Calculated properties

Within r²SCAN, NaGeSbTe3(10-13) surface [P3m1, No. 156] is found to have a surface energy of 0.24 J m⁻².